First-principles data

orthorhombic GaAlPBi (#31)
functional: r2SCAN+rVV10
unit cell volume: 202.6 Å³
number of formula units Z: 2